| crystal | symmetry | experiment | functional | remark | B0 [GPa] |
|---|---|---|---|---|---|
| ordered AlP0.4As0.6 | I-4m2, tetragonal | - | GFN1-xTB (tight binding) | - | 69 |
| Zn2Cr3O8 | P6_3mc, hexagonal | - | r²SCAN+U | - | 168 |
| Ag2PdGaF6 | P-1, triclinic | - | r²SCAN | - | 70 |
| Y6MnSb2 | P-62m, hexagonal | - | r²SCAN+rVV10 | - | 60 |
| CdSb6S8I4 | P-1 | - | r²SCAN+rVV10 | - | 21 |
| Pb6HgSe7 | I4/mmm, tetragonal | - | SevenNet-0 (machine-learned potential) | - | 39 |
| MgMn2Rh3 | P4/mmm | - | r²SCAN | - | 157 |
| ZnMnCr2F8 | C2/m, monoclinic | - | r²SCAN+U | - | 93 |
| ordered Ag2ZnSiSe1.5S2.5 | P1, triclinic | - | PBEsol | - | 66 |
| ZrNbP2 | R3m, rhombohedral | - | MACE-MPA-0 (machine-learned potential) | - | 109 |
| CaPt3O6 | Cmmm, orthorhombic | - | r²SCAN+rVV10 | - | 214 |
| As2Te2O9 | Cc, monoclinic | - | r²SCAN | - | 52 |
| InGaAs2 | Pmm2 | - | PET-OMat-S (machine-learned potential) | doubtful: the cell is unstable against strain in DFT | 58 |
| A15 trivanadium silicide | - | bulk modulus = 176.37 GPa (298 K, adiabatic) | vdW-DF-cx | - | 209 |
| ScPt5As | P4/mmm, tetragonal | - | HSE06 | - | 213 |
| YZr5Al3 | P6_3/mcm, hexagonal | - | r²SCAN | - | 96 |
| potassium copper fluoride (KCuF3) | P4/mbm, tetragonal | - | r²SCAN | - | 63 |
| Al3CrO6 | R3, rhombohedral | - | r²SCAN+U | - | 250 |
| Ta3Mo2Rh | P4/mmm, tetragonal | - | r²SCAN | - | 244 |
| gurimite (barium orthovanadate) | - | - | r²SCAN | - | 79 |
| Ti2Al3 | I4/mmm, tetragonal | - | PET-OMat-S (machine-learned potential) | - | 108 |
| PdIr2Si2 | P-3m1, trigonal | - | PET-OMat-S (machine-learned potential) | - | 204 |
| HfMoZn4 | F-43m, cubic | - | r²SCAN | - | 153 |
| Ca6ZrSe8 | Fm-3m | - | PET-OMat-S (machine-learned potential) | - | 41 |
| wolframite-type manganese molybdate | - | - | r²SCAN+U+rVV10 | - | 136 |
| Ca2Cu3AlGe4 | P-4m2 | - | r²SCAN | - | 85 |
| CsNa2BN2 | I4/mmm, tetragonal | - | r²SCAN | - | 45 |
| Ca4RhIn | P-1 | - | r²SCAN | - | 30 |
| La5Ni2Sn | I4/mcm, tetragonal | - | r²SCAN | - | 47 |
| Ag4Fe2InAlO8 | C2/m | - | r²SCAN | - | 147 |
| IrPtNi2Al4 | R-3m, rhombohedral | - | r²SCAN | - | 198 |
| Sc2MgZn16 | R3m, rhombohedral | - | r²SCAN | - | 94 |